DFT (r2SCAN) predicts that the (0 1 0) facet of Y2SiO4(CO3) (space group #2) (top layer O (out of OC), then C (out of OC) and O) has an energy of filled surface states above the top of the valence band of 0.87 eV, a surface LUMO depth below the bulk conduction band minimum of 0.38 eV and a mean in-plane tensile surface stress of 2.4 N/m.
DFT-PBEsol gives HfZrTiN3 (space group #186) a ΔHf of -1.81 eV atom⁻¹.
r²SCAN + SOC gives n-type carriers in wurtzite InSb (space group #186) (remark: The undoped crystal's own electrons and holes change the coefficient by 10 μV/K or more up to 10¹⁸ per cm³ at 600 K and up to 10¹⁹ at 900 K, and the second set's often at heavier doping and lower temperature too. Those values hang on the gap, and on giving electrons and holes the same relaxation time. r2SCAN can close a real gap. HSE06 gives these bands a gap of 0.12 eV) a thermoelectric power at 300 K and a carrier density of 1e+18 cm⁻³ of -72 μV/K and a thermoelectric power at 300 K and a carrier density of 1e+19 cm⁻³ of -49 μV/K.
DFT (r2SCAN) gives MnGeTe2 (space group #166) a bulk modulus B of 52 GPa.
r²SCAN + SOC predicts that n-type carriers in YAlSi (space group #63) (remark: The undoped crystal's own electrons and holes change the coefficient by 10 μV/K or more up to 10²¹ per cm³ at 300 K, up to 10²¹ at 600 K and up to 10²¹ at 900 K, and the second set's often at heavier doping and lower temperature too. Those values, of which some even have their sign reversed, hang on the overlap, and on giving electrons and holes the same relaxation time. r2SCAN can close a real gap) has a thermoelectric power at 300 K and a carrier density of 1e+18 cm⁻³ of 4 μV/K, a thermoelectric power at 300 K and a carrier density of 1e+19 cm⁻³ of 4 μV/K, a thermoelectric power at 300 K and a carrier density of 1e+20 cm⁻³ of 5 μV/K and a thermoelectric power at 300 K and a carrier density of 1e+21 cm⁻³ of 5 μV/K.
HISS gives the (10-10) facet of β-SrCN2 (slab thickness = 5.7 Å) a calculated smallest direct gap of 2.119 eV.
r²SCAN+rVV10 gives CdZnTeSe (space group #160) a cv at 298 K of 0.250 J/g·K.
DFT (r2SCAN) gives Li2PaIrO6 (space group #148) an O 2p electron count per atom (filled states) of 4.8 and a mean energy of the filled oxygen 2p states measured from the valence band edge of -3.65 eV.
DFT (r2SCAN) gives Mg2VSbO6 (space group #146) an O 2p electron count per atom (filled states) of 5.2 and a mean energy of the filled oxygen 2p states measured from the valence band edge of -4.48 eV.
BEEF-vdW predicts that cubic TlMnCl3 has a V/N of 26.8 Å³ per atom.
DFT (r2SCAN) predicts that B2NAs (space group #115) has a lowest optical phonon frequency at Γ (imaginary shown as negative) of 324.8 cm^-1.
the study of adsorption in HSE06+D4 (starting from r²SCAN's structures) gives the (010) surface of Cu2CdSiTeS3 (space group Cm) (remark: at this coverage) an adsorption energy of hydrogen from HSE06 with the D4 dispersion correction of 0.79 eV.
r²SCAN+rVV10 predicts that Cd3BeTe4 (space group I-42m) has an rms vibrational amplitude of cadmium along a single axis at T = 0 K of 0.047 Å, an rms vibrational amplitude of beryllium along a single axis at T = 0 K of 0.074 Å and an rms vibrational amplitude of tellurium along a single axis at T = 0 K of 0.041 Å.
hybrid DFT (HSE06) predicts that PaOCl2 (space group #55) has a calculated band gap of 2.49 eV.
r²SCAN+rVV10 gives K2CuCl4·2H2O (space group P42/mnm) a magnetic moment of 0.08 μB/atom.
r²SCAN+U predicts that the (0 1 0) facet of LiMo3O4(PO4)3 (space group #2) (top layer 2 O (out of 3 O), then O, O (out of 3 O) and 2 P) has a local moment on the molybdenum atoms nearest the surface of 0.01 μB.